{"compound": "monoclinic Be2(PO4)(OH)·2H2O", "space_group": "P21/c", "method": "r2SCAN+rVV10", "E_hull [meV atom⁻¹]": 0.0, "cohesion energy [eV atom⁻¹]": 4.82, "crystal density [g/cm³]": 2.07}
{"compound": "NaFeF3", "space_group": "Cmcm", "method": "r2SCAN+U", "E_hull [meV atom⁻¹]": 5, "crystal density [g/cm³]": 3.85}
{"compound": "Fr2UI6", "space_group": "Fm-3m", "method": "r2SCAN+U", "E_hull [meV atom⁻¹]": 0.0, "crystal density [g/cm³]": 5.37}
{"compound": "Na2Bi4O7", "space_group": "C2/c", "method": "r2SCAN", "E_hull [meV atom⁻¹]": 0.0, "cohesion energy [eV atom⁻¹]": 3.80, "crystal density [g/cm³]": 6.60, "formation enthalpy with spin-orbit coupling [eV atom⁻¹]": -1.288}